Simulation summary

At the MACE-MPA-0 (machine-learned potential) level, IrB4 (space group R-3m, rhombohedral) (remark: doubtful: it relaxed to a cell whose proportions differ from the given one's by over 8%) shows a volume of the conventional unit cell (hexagonal axes, 15 atoms) of 124.2 Å³.
At the PET-OMat-S (machine-learned potential) level, Fe2Pd5Ni2Si (space group P4/mmm, tetragonal) shows a volume of the conventional unit cell of 136.4 Å³ and a number of atoms in the cell of 10.
According to rVV10, C16H12N8S2 (space group P-1) has a volume of the conventional unit cell (38 atoms) of 386.9 Å³.
At the r2SCAN+rVV10 level, C24H26N4 (space group P-1) shows a volume of the conventional unit cell (54 atoms) of 483.8 Å³.
At the optB88-vdW level, COS (carbonyl sulfide) (space group R3m, rhombohedral) shows a volume of the conventional unit cell (hexagonal axes, Z = 3) of 182.5 Å³.
At the r2SCAN level, AgY2 (space group P4/mmm) shows a volume of the conventional unit cell of 162.5 Å³ and a number of atoms in the cell of 6.
According to r2SCAN+rVV10, Bi2AlO5 (space group P1, triclinic) has a volume of the conventional unit cell of 412.5 Å³, a number of atoms in the cell of 32 and a volume per atom of 12.89 Å³.
According to PET-OMat-S+D3(BJ) (machine-learned potential), CuI (copper iodide) (space group P-3m1, trigonal) has a volume of the conventional unit cell (4 atoms) of 99.98 Å³.
At the PBE level, HfTiB2 (space group P21/m, monoclinic) shows a volume of the conventional unit cell of 95.52 Å³ and a number of formula units Z of 2.
According to r2SCAN, In2O3 (indium(III) oxide) (space group Pnma, orthorhombic) has a volume of the conventional unit cell (20 atoms) of 237.2 Å³.
According to r2SCAN, InBSb2 (space group P-4m2, tetragonal) has a volume of the conventional unit cell of 206.6 Å³, a number of atoms in the cell of 8 and a volume per atom of 25.82 Å³.
According to r2SCAN, Ce3In (space group Pm-3m, cubic) has a volume of the conventional unit cell (4 atoms) of 117.4 Å³.